Computed values

TbScSb (#129) was studied in r2SCAN+rVV10, where its μ_Sc (excl. 4f moments) equals 0.27 μB.